DFT results

Calculations on V(SO$_{4}$)$_{2}$ (space group C2/m) with r²SCAN+U+rVV10 (remark: without LO-TO splitting) yield a highest zone-center phonon frequency of 1365 cm⁻¹.